SrAu (Pm-3m) (wavelength: 633, thickness: 10) was studied in DFT-PBEsol, where its minimum plasma frequency over polarization directions equals 6.19 eV, its plasma frequency anisotropy ω_p,mid/ω_p,max along the principal axes equals 1, its reflectivity at 633 nm equals 47 %, its localized surface plasmon resonance quality factor −ε_1/ε_2 at 633 nm equals 0.52, its lightness index L* equals 65 and its CIELAB a* equals 15.